Mo2SSe3 (Pmm2); PET-OMAD-S+D3(BJ) (machine-learned potential); volume of the unit cell 217.1 Å³; number of formula units Z 2
Na5CuN2 (I4/mmm); DFT (LDA); cell volume V (16 atoms) 347.5 Å³; volume per atom 21.72 Å³